Simulation summary

GAM gives Cd3SSe2 (Cc) a conventional cell volume of 717.6 Å³, a number of atoms in the cell of 24 and a volume per atom of 29.90 Å³. DFT (r2SCAN) gives BaTm2CuO5 (Pnma) a cell volume V (Z = 4) of 473.0 Å³. DFT-LDA predicts that rock-salt CaSe (Fm-3m) has a cell volume (8 atoms) of 195.4 Å³. r²SCAN+rVV10 predicts that trigonal Cm2GeCl2 (P-3m1, no. 164) has a cell volume (5 atoms) of 137.3 Å³ and a volume per atom of 27.46 Å³.